Simulation summary

compound	symmetry	theory	result
NaIrSe2	R-3m	r²SCAN+rVV10	unit cell volume (hexagonal axes) 241.7 Å³; number of atoms in the cell 12
O5Sr2Ti2	P4/mmm	HSE12s	unit-cell volume 115.0 Å³; number of formula units Z 1; volume per atom 12.78 Å³
MnPd5Sb	P4/mmm	DFT (LDA)	cell volume 109.9 Å³; number of atoms in the cell 7
FrInSe2	R-3m	hybrid DFT (HSE06)	volume of the conventional unit cell (hexagonal axes) 375.3 Å³; number of formula units Z 3